First-principles data

PET-OMat-S+D3(BJ) (machine-learned potential) predicts that SrMg2N2 (P-3m1, no. 164) has a unit cell volume (5 atoms) of 71.08 Å³ and a volume per atom of 14.22 Å³.

DFT-PBEsol gives Zr4Hf4SiGe3 (I4mm, no. 107) a unit cell volume of 461.4 Å³ and a number of formula units Z of 2.

DFT-r2SCAN gives NaMgZnAlTe4 (Pc, no. 7) a volume of the unit cell (Z = 2) of 524.8 Å³.

DFT-HSE06 gives CsHS3 (P21) a cell volume (Z = 2) of 295.6 Å³ and a volume per atom of 29.56 Å³.

r²SCAN+U gives CrMoO5 (P-1, no. 2) a unit cell volume of 196.3 Å³ and a number of formula units Z of 2.

DFT-PBEsol gives ordered Ta0.25Nb0.75Ni (I4mm, no. 107) a volume of the conventional unit cell of 225.8 Å³, a number of atoms in the cell of 16 and a volume per atom of 14.11 Å³.

DFT-r2SCAN predicts that ordered Hf0.75Ti0.25O2 (R-3m, no. 166) has a cell volume V (hexagonal axes) of 370.5 Å³ and a number of atoms in the cell of 36.

PBE+D3(BJ) predicts that MgGeO2 (P4mm) has a unit-cell volume of 59.08 Å³, a number of formula units Z of 1 and a volume per atom of 14.77 Å³.

DFT-r2SCAN predicts that Ru3Al2B2 (Cmmm) has a unit-cell volume of 155.7 Å³ and a number of atoms in the cell of 14.

rev-vdW-DF2 gives AlPSiS (P3m1, no. 156) a unit cell volume of 85.37 Å³ and a number of formula units Z of 1.

DFT-r2SCAN predicts that KAuS (Cmcm) has a cell volume of 331.0 Å³ and a number of formula units Z of 4.

DFT-PBEsol gives HfTiZnIn (P4mm, no. 99) a volume of the unit cell of 71.42 Å³ and a number of formula units Z of 1.

rev-vdW-DF2 predicts that Ga3O4F (C2/m, no. 12) has a volume of the conventional unit cell of 697.0 Å³ and a number of atoms in the cell of 64.

HISS gives LuNiSi (I41md) a conventional cell volume of 205.2 Å³ and a number of formula units Z of 4.

DFT-r2SCAN gives WRu3O8 (Immm, no. 71) a unit cell volume (Z = 2) of 257.5 Å³.

optB88-vdW predicts that CdHgS2 (Pmc21) has a volume of the unit cell of 213.2 Å³ and a number of formula units Z of 2.

vdW-DF2 predicts that alpha-CsPbBr3 has a cell volume V (Z = 1) of 226.2 Å³.

DFT-r2SCAN gives Sr2FeRuO6 (C2/m, no. 12) a conventional cell volume (20 atoms) of 240.8 Å³.

PET-OMat-S (machine-learned potential) gives Al (Fmmm, no. 69) a unit cell volume of 149.2 Å³, a number of atoms in the cell of 8 and a volume per atom of 18.65 Å³.

DFT-r2SCAN predicts that scheelite GdVO4 has a cell volume V of 292.3 Å³ and a number of formula units Z of 4.

DFT (LDA) predicts that Nb3Ru (Pm-3n) has a volume of the conventional unit cell (8 atoms) of 129.5 Å³.

Stillinger-Weber (force field) predicts that Cd2Hg4SeS5 (P1) has a unit cell volume (12 atoms) of 305.9 Å³.

DFT-r2SCAN gives PbSn2SSe2 (Fmmm, no. 69) a unit cell volume of 650.1 Å³ and a number of atoms in the cell of 24.

DFT-r2SCAN predicts that MgGa2As2 (R-3m, no. 166) has a unit cell volume (hexagonal axes) of 317.9 Å³ and a number of formula units Z of 3.